Rb2ZrI4Br2 (I4/mmm) by r2SCAN+rVV10 -> theoretical smallest direct band-gap energy E_g,dir 2.04 eV, theoretical E_g (with SOC) 1.89 eV
trigonal AgPt₂S₃ (P-3m1) by r2SCAN shifted to the HSE06 gap -> theoretical E_onset − E_g 0.40 eV, direct-transition absorption onset at α = 10 × 10⁴ cm⁻¹ 1.44 eV, direct-transition absorption coefficient α(589 nm) 39 per μm, ideal solar conversion efficiency of a 0.5 micron thick PV cell without phonon-assisted absorption 21.0 %
W2SeS3 (P-6m2), at 600 K by r2SCAN+rVV10 -> κ_ph ∥ a 72 W m-1 K-1, phonon thermal conductivity along b 72 W m-1 K-1, c-axis lattice thermal conductivity 0.67 W m-1 K-1
tetragonal Nd₂AlO₃N (I4mm) by r²SCAN (remark: signs depend on the cell's orientation) -> e15 component of the piezoelectric stress tensor 0.64 C/m2, e31 component of the piezoelectric stress tensor -0.17 C/m2, e33 component of the piezoelectric stress tensor 1.93 C/m2
CuTaO3 (R-3), electrons by HSE06 + SOC -> Seebeck coefficient (1e+18 cm⁻³ doping, 600 K) -811 uV/K, Seebeck coefficient (1e+19 cm⁻³ doping, 600 K) -613 uV/K, Seebeck coefficient (1e+20 cm⁻³ doping, 600 K) -414 uV/K, Seebeck coefficient (1e+21 cm⁻³ doping, 600 K) -215 uV/K
monoclinic LaPdCu (C2/m) by r²SCAN -> resistivity × MFP, worst axis 21.9 ×10⁻¹⁶ Ω m²
Ti3Ir2Ge3 (P-62m) by r²SCAN -> CIE L* 79, a* value -2, colour coordinate b* 1, C*_ab 2
rhombohedral CdInPS (R3m) by r2SCAN + SOC -> undoped Seebeck coefficient at 600 K -644 uV/K, undoped Seebeck coefficient at 900 K -411 uV/K
BiPaS4 (C2/m) by r2SCAN + SOC -> spin-splitting energy ΔE (VB) 0.00 meV, linear spin-splitting coefficient for holes 0.00 eV Å, spin-orbit-induced spin splitting in the conduction band 0.00 meV, linear spin-splitting coefficient of the conduction band 0.00 eV Å
hexagonal ordered W₀.₅Mo₀.₅TeSe (P-6m2), Gd substitutional on W (Gd_W) by HSE06 (remark: further charges may be stable; 4f levels left out) -> acceptor ionization energy (−/0) 0.07 eV, (−/0) charge transition level below the CBM 0.98 eV
tetragonal ZrSn₂O₄ (I4/mmm) by HSE06 -> theoretical smallest direct band-gap energy E_g,dir 1.76 eV, theoretical E_g (with SOC) 1.46 eV
cubic ZnS(110) covered by orthorhombic YSi(111) by r2SCAN+rVV10 with HSE06 band edges (remark: this method failed a lab check: a barrier's change between two metals on one substrate) -> n-type Schottky barrier height 1.20 eV, p-type Schottky barrier height 2.20 eV